First-principles data

KNd(SO₄)₂ (space group P1̄), T = 300 K by r²SCAN → lattice thermal conductivity within one 100 nm grain (a) 0.93 W/(m K), lattice thermal conductivity within one 100 nm grain (b) 0.95 W/(m K), lattice thermal conductivity within one 100 nm grain (c) 0.77 W/(m K)
Ca₂(Se₂O₅)(SeO₃) (space group P1̄), T = 600 K by r²SCAN → lattice thermal conductivity within one 100 nm grain (a) 0.98 W/(m K), lattice thermal conductivity within one 100 nm grain (b) 0.70 W/(m K), lattice thermal conductivity within one 100 nm grain (c) 0.93 W/(m K)